r²SCAN predicts that the XPS La 3d signal of cubic lanthanum stannate (Fd-3m) (reference: fcc lanthanum, in space group 225) has a core-level shift excluding final-state screening of -3.61 eV. r²SCAN predicts that the XPS La 3d signal of trigonal LaNb7O19 (P321) (reference: fcc lanthanum, in space group 225) has a core-level shift excluding final-state screening of -2.93 eV. r²SCAN predicts that the XPS O 1s signal of orthorhombic YVO3 (Pnma) (reference: IrO2, in space group 136) has a core-level shift excluding final-state screening of -0.91 eV.